First-principles data

Al4AsSb3 (space group Pmm2) / PBEsol / unit cell volume 219.8 Å³ / number of atoms in the cell 8
LaScAl2O6 (space group P4/mmm, tetragonal) / SevenNet-0 (machine-learned potential) / unit cell volume (10 atoms) 104.2 Å³